AgCuIn2S4 [Fmm2] by r2SCAN → conventional cell volume (Z = 4) 728.2 Å³
Pd3GdS4 [#223] by r2SCAN → cell volume (Z = 2) 299.0 Å³
ordered Mg0.2Zn0.8O [#87] by HSE06 → unit cell volume (20 atoms) 193.4 Å³
Lu2Si2O7 [C2/m] by PET-MAD-S 1.6 (machine-learned potential) → cell volume V (Z = 2) 275.0 Å³
In2CdSiP4 [#121] by HSE06 → conventional cell volume 374.7 Å³, number of atoms in the cell 16
Cu4CoTa [#216] by r2SCAN → unit-cell volume 292.1 Å³, number of formula units Z 4
InCuO2 [#99] by LDA → unit cell volume 46.00 Å³, number of formula units Z 1
Au2ZnGeTe4 [I-42m] by r2SCAN → cell volume (16 atoms) 481.5 Å³
SnAgPd2 [#225] by PBEsol → unit cell volume 261.0 Å³, number of atoms in the cell 16
Bi2Ga2Au5Cu [#156] by PBEsol → volume of the conventional unit cell 214.3 Å³, number of formula units Z 1
Zr6Ni2N [C2/m] by PBEsol → volume of the conventional unit cell 313.6 Å³, number of atoms in the cell 18
AcRbS2 [#194] by SevenNet-0 (machine-learned potential) → volume of the conventional unit cell (8 atoms) 271.7 Å³
TlCdN3O6 [#8] by r2SCAN → unit cell volume 331.3 Å³, number of formula units Z 2, volume per atom 15.06 Å³
WGeO4 [#52] by PBE → cell volume V 328.5 Å³, number of formula units Z 4, volume per atom 13.69 Å³
Ga2Al2PAs3 [Pmm2] by PBEsol → volume of the conventional unit cell (8 atoms) 176.9 Å³
Ga2Rh3Ce [#191] by PBE → volume of the unit cell 104.5 Å³, number of atoms in the cell 6
Ba2MgB2O6 [#166] by r2SCAN → unit cell volume (hexagonal axes) 410.5 Å³, number of formula units Z 3, volume per atom 12.44 Å³
In3Al2P5 [I-4m2] by GFN1-xTB (tight binding) → unit cell volume 487.5 Å³, number of atoms in the cell 20
GaYN2 [#115] by SevenNet-l3i5 (machine-learned potential) → volume of the conventional unit cell (4 atoms) 60.12 Å³, volume per atom 15.03 Å³
UCo2Ni2In [Pm] by r²SCAN+rVV10 → cell volume V (Z = 2) 163.4 Å³
BiRb2Cl3F2 [#11] by r²SCAN+rVV10 → volume of the conventional unit cell (16 atoms) 398.9 Å³
ZrSnS2Se2 [P3m1] by rev-vdW-DF2 → volume of the conventional unit cell 145.3 Å³, number of atoms in the cell 6, volume per atom 24.22 Å³
3R-MoTe2 [#160] by rVV10 → unit cell volume (hexagonal axes, Z = 3) 241.0 Å³, volume per atom 26.78 Å³
Ag4K2Se3 [#115] by PBE → unit cell volume (Z = 1) 402.2 Å³
L21 InCu2Y by r2SCAN → volume of the conventional unit cell (Z = 4) 287.0 Å³
Ta2WMoSi8 [Cmm2] by r2SCAN → cell volume 335.0 Å³, number of formula units Z 2
MnCuCaSe3 [#11] by r2SCAN → volume of the conventional unit cell (Z = 2) 255.2 Å³
MgCo6P4 [P-6m2] by PBE → unit cell volume 125.4 Å³, number of formula units Z 1, volume per atom 11.40 Å³
ordered Sn0.5Ge0.5Pb2 [#8] by PET-OMAD-S (machine-learned potential) → unit cell volume 442.4 Å³, number of atoms in the cell 12
InCuNiLi [#47] by r2SCAN → cell volume V 54.52 Å³, number of atoms in the cell 4, volume per atom 13.63 Å³
ZnYAsO [#129] by HSE06+D3 → unit cell volume 131.4 Å³, number of atoms in the cell 8
Pd3MoSi5 [#156] by PBEsol → cell volume V 143.5 Å³, number of atoms in the cell 9, volume per atom 15.95 Å³